Computed values

formula; symmetry; case; functional; result
Ni4B3; Pnma; -3% biaxial strain in the (001) plane, other dimensions held; PET-MAD-S 1.6 (machine-learned potential); "energy relative to the unstrained cell 27.91 meV/atom; mean in-plane stress, positive in tension -19.80 GPa"
beryllium carbide; Fm-3m, cubic; +0.8% strain applied along the [111] axis; PET-OMAD-S+D3(BJ) (machine-learned potential); "energy relative to the unstrained cell 0.591 meV/atom; uniaxial stress, positive in tension 3.602 GPa"
titanium orthosilicate; I-4m2, tetragonal; +2.4% strain applied along the [110] axis; PET-OMat-S (machine-learned potential); "energy relative to the unstrained cell 3.944 meV/atom; uniaxial stress, positive in tension 5.162 GPa"
antifluorite rubidium telluride; Fm-3m, cubic; -3% strain applied along the [001] axis; PBE; "energy relative to the unstrained cell 2.610 meV/atom; uniaxial stress, positive in tension -0.525 GPa"
ordered Ge0.125Si0.875; C2/m, monoclinic; (010)-plane biaxial strain: +1.5%; MACE-MPA-0 (machine-learned potential); "energy relative to the unstrained cell 5.190 meV/atom; mean in-plane stress, positive in tension 2.588 GPa"
iron diarsenide; Pnnm, orthorhombic; -3% strain applied along the [100] axis; PBEsol; "energy relative to the unstrained cell 11.95 meV/atom; uniaxial stress, positive in tension -8.584 GPa"
MoTiN2; Imm2, orthorhombic; (001)-plane biaxial strain: -2.4%; PBE; "energy relative to the unstrained cell 29.40 meV/atom; mean in-plane stress, positive in tension -20.47 GPa"
B1 scandium monoselenide; -; +0.75% strain applied along the [110] axis; SevenNet-l3i5 (machine-learned potential); "energy relative to the unstrained cell 0.192 meV/atom; uniaxial stress, positive in tension 0.406 GPa"
Li2MgPb; P63/mmc; +2.4% biaxial strain in the (10-10) plane, other dimensions held; SevenNet-0 (machine-learned potential); "energy relative to the unstrained cell 4.319 meV/atom; mean in-plane stress, positive in tension 1.193 GPa"
Mo2WTaC4; P-6m2, hexagonal; +3% strain along [1-100], no Poisson relaxation; PET-OMat-S (machine-learned potential); "energy relative to the unstrained cell 11.74 meV/atom; uniaxial stress, positive in tension 9.969 GPa"
C; -; sheet, +4.8% uniaxial strain in its plane, at right angles to a shortest lattice vector; LCBOP (force field); "energy relative to the unstrained cell 54.35 meV/atom; uniaxial stress, positive in tension 13.44 N/m"
ordered Ge0.3125Si0.6875; Pm, monoclinic; (010)-plane biaxial strain: -2%; GFN1-xTB (tight binding); "energy relative to the unstrained cell 9.129 meV/atom; mean in-plane stress, positive in tension -3.187 GPa"
MgCuP; Pnma; -1% biaxial strain in the (100) plane; SevenNet-l3i5 (machine-learned potential); "energy relative to the unstrained cell 1.653 meV/atom; mean in-plane stress, positive in tension -1.811 GPa"
zincite (zinc(II) oxide); -; +0.75% strain applied along the [0001] axis; MACE-MPA-0 (machine-learned potential); "energy relative to the unstrained cell 0.315 meV/atom; uniaxial stress, positive in tension 1.092 GPa"
zinc-blende ZnS; F-43m, cubic; +1.5% strain applied along the [111] axis; Stillinger-Weber (force field); "energy relative to the unstrained cell 0.857 meV/atom; uniaxial stress, positive in tension 0.927 GPa"
ordered Ge0.25Si0.75; Fmm2, orthorhombic; +2% strain along [100], no Poisson relaxation; PBEsol; "energy relative to the unstrained cell 4.596 meV/atom; uniaxial stress, positive in tension 3.250 GPa"
InGaN2; R3m; +1% uniaxial strain along [0001], other dimensions held; PBE+D3; "energy relative to the unstrained cell 1.082 meV/atom; uniaxial stress, positive in tension 2.984 GPa"
zinc-blende BP; F-43m; +0.5% uniaxial strain along [111]; TPSS; "energy relative to the unstrained cell 0.349 meV/atom; uniaxial stress, positive in tension 2.005 GPa"
rock-salt niobium monocarbide; Fm-3m, cubic; +2.4% strain along [110], no Poisson relaxation; PET-OMAD-S (machine-learned potential); "energy relative to the unstrained cell 8.083 meV/atom; uniaxial stress, positive in tension 9.796 GPa"
cubic lithium antimonide; -; -1% strain applied along the [111] axis; PET-MAD-S 1.6 (machine-learned potential); "energy relative to the unstrained cell 0.502 meV/atom; uniaxial stress, positive in tension -0.961 GPa"
ordered Si0.5Ge0.5; Pmma, orthorhombic; (001)-plane biaxial strain: -1%; Tersoff (force field); "energy relative to the unstrained cell 2.033 meV/atom; mean in-plane stress, positive in tension -1.544 GPa"
ZrTiO4; Cmmm; -0.8% biaxial strain in the (100) plane; rigid-ion Morse (force field); "energy relative to the unstrained cell 2.273 meV/atom; mean in-plane stress, positive in tension -3.970 GPa"
rock-salt scandium mononitride; -; +2.4% strain applied along the [110] axis; PET-MAD-S 1.6 (machine-learned potential); "energy relative to the unstrained cell 7.466 meV/atom; uniaxial stress, positive in tension 8.815 GPa"
Al3BN2P2; P-4m2; +1.6% uniaxial strain along [001]; MACE-MPA-0+D3(BJ) (machine-learned potential); "energy relative to the unstrained cell 1.271 meV/atom; uniaxial stress, positive in tension 2.071 GPa"